Calculations on MgN3SbZn (space group Cmc21, orthorhombic) with r²SCAN+rVV10 yield a computed minimum direct band gap of 0.29 eV. Calculations on CeCu2Na2Se4 (space group C2/m, monoclinic) with HSE06 yield a computed minimum direct band gap of 1.18 eV, a computed band gap with SOC of 0.92 eV and a computed min. direct gap (incl. SOC) of 1.09 eV. With HSE06, we obtain for ε-H2O2Zn a computed minimum direct band gap of 4.99 eV and a computed band gap with SOC of 4.99 eV. With HSE06, we obtain for Cs2SrAs2O6 (space group R-3m) a computed minimum direct band gap of 5.06 eV and a computed band gap with SOC of 5.06 eV. With HSE06, we obtain for As2SrZn2 (space group P-3m1, trigonal) a computed minimum direct band gap of 1.15 eV and a computed band gap with SOC of 1.06 eV. With HSE06, we obtain for LiS2Si (space group P2/m, monoclinic) a computed minimum direct band gap of 2.92 eV and a computed band gap with SOC of 2.92 eV. With HSE06, we obtain for beta-B4MnO7 a computed minimum direct band gap of 6.57 eV. Calculations on K7N7OTi4 (space group Pmc21, orthorhombic) with r²SCANh yield a computed minimum direct band gap of 2.84 eV, a calculated density of 2.67 g/cm³ and an E_compound − E_competing phases of 23 meV per atom. Calculations on Cl3I4Nb3Se (space group P3m1, trigonal) with HSE06 yield a computed minimum direct band gap of 1.62 eV, a computed band gap with SOC of 1.47 eV and a computed min. direct gap (incl. SOC) of 1.56 eV. With r²SCAN+rVV10, we obtain for Cs2S3Si (space group C2/m, monoclinic) a computed minimum direct band gap of 3.41 eV. With HSE06, we obtain for Cs4Ga12HgP4Sb6 (space group I-42m, tetragonal) a computed minimum direct band gap of 1.48 eV. Calculations on P5Re2 (space group P-1, triclinic) with HSE06 yield a computed minimum direct band gap of 1.16 eV, a computed band gap with SOC of 1.10 eV and a computed min. direct gap (incl. SOC) of 1.10 eV.